{"compound": "tetragonal Y5Ag4Al intermetallic", "space_group": "No. 123", "method": "r2SCAN", "bulk modulus [GPa]": 71}
{"compound": "orthorhombic BaMgTe2 (barium magnesium telluride)", "space_group": "No. 62", "method": "PBEsol", "bulk modulus [GPa]": 27}
{"compound": "AuSiTe", "space_group": "Pnma", "method": "r2SCAN+rVV10", "bulk modulus [GPa]": 38}
{"compound": "triclinic MgAgGaSe2S", "space_group": "No. 1", "method": "PET-OMat-S (machine-learned potential)", "bulk modulus [GPa]": 49}
{"compound": "InGa3S2Se4", "space_group": "P1", "method": "SevenNet-0+D3(BJ) (machine-learned potential)", "bulk modulus [GPa]": 36}
{"compound": "orthorhombic Nb2Pd2GeSi", "space_group": "No. 26", "method": "r2SCAN", "bulk modulus [GPa]": 197}
{"compound": "cubic Cu7Tl intermetallic", "space_group": "No. 225", "method": "PBEsol", "bulk modulus [GPa]": 143}
{"compound": "tetragonal CsRbSn4Br10 (cesium rubidium tin bromide)", "space_group": "No. 97", "method": "SevenNet-0+D3(BJ) (machine-learned potential)", "bulk modulus [GPa]": 13}
{"compound": "SmCuCd", "space_group": "P-62m", "method": "r2SCAN", "bulk modulus [GPa]": 74}
{"compound": "orthorhombic Tm2SnS5 (thulium tin sulfide)", "space_group": "No. 44", "method": "r2SCAN", "bulk modulus [GPa]": 46}
{"compound": "trigonal Ti4Ta9V5Ge6C12", "space_group": "No. 156", "method": "r2SCAN", "bulk modulus [GPa]": 224}
{"compound": "orthorhombic Y2InSbO7", "space_group": "No. 74", "method": "r2SCAN", "bulk modulus [GPa]": 178}
{"compound": "cubic Ba2SnPbO6 (barium tin lead oxide)", "space_group": "No. 225", "method": "PBEsol", "bulk modulus [GPa]": 130}
{"compound": "hexagonal SrIn2P2 (strontium indium phosphide)", "space_group": "No. 194", "method": "r2SCAN+rVV10", "bulk modulus [GPa]": 59}
{"compound": "trigonal BaMgAg2Ta2O8", "space_group": "No. 147", "method": "PBEsol", "bulk modulus [GPa]": 91}
{"compound": "NaCl-type CsI", "experiment": "CsI (Pm-3m): bulk modulus 12.6 GPa (adiabatic)", "method": "PBEsol", "bulk modulus [GPa]": 10}
{"compound": "monoclinic TlCu3Se2 (thallium copper selenide)", "space_group": "No. 12", "method": "r2SCAN", "bulk modulus [GPa]": 45}
{"compound": "Ag2Mn2AlS6", "space_group": "C2/m", "method": "r2SCAN", "bulk modulus [GPa]": 60}
{"compound": "rhombohedral Sc2CoRu3 intermetallic", "space_group": "No. 166", "method": "r2SCAN", "bulk modulus [GPa]": 183}
{"compound": "tetragonal Sc3Ga2Al intermetallic", "space_group": "No. 123", "method": "r2SCAN", "bulk modulus [GPa]": 82}
{"compound": "rhombohedral LuLaC2 (lutetium lanthanum carbide)", "space_group": "No. 166", "method": "SevenNet-l3i5 (machine-learned potential)", "bulk modulus [GPa]": 132}
{"compound": "Sr5TaN4F2", "space_group": "Amm2", "method": "r2SCAN", "bulk modulus [GPa]": 67}
{"compound": "scheelite-type NaTcO4", "method": "r2SCAN", "bulk modulus [GPa]": 32}
{"compound": "rhombohedral Ti5C4N", "space_group": "No. 166", "method": "r2SCAN", "bulk modulus [GPa]": 269}
{"compound": "monoclinic Ca2Pd2Ag3 intermetallic", "space_group": "No. 12", "method": "r2SCAN", "bulk modulus [GPa]": 71}
{"compound": "trigonal TiCuB (titanium copper boride)", "space_group": "No. 164", "method": "MACE-MPA-0 (machine-learned potential)", "bulk modulus [GPa]": 142}
{"compound": "tetragonal BaNiIn3 intermetallic", "space_group": "No. 107", "method": "r2SCAN", "bulk modulus [GPa]": 54}
{"compound": "WC-type ZrSe", "method": "r2SCAN", "bulk modulus [GPa]": 126}
{"compound": "hexagonal MnCr2N3 (manganese chromium nitride)", "space_group": "No. 182", "method": "r2SCAN", "bulk modulus [GPa]": 249}
{"compound": "cubic Ba2TmReO6 (barium thulium rhenium oxide)", "space_group": "No. 225", "method": "r2SCAN", "bulk modulus [GPa]": 161}
{"compound": "tetragonal Zn2SnS4 (zinc tin sulfide)", "space_group": "No. 82", "method": "LDA", "bulk modulus [GPa]": 50}
{"compound": "tetragonal LaScZn2 intermetallic", "space_group": "No. 123", "method": "r2SCAN", "bulk modulus [GPa]": 62}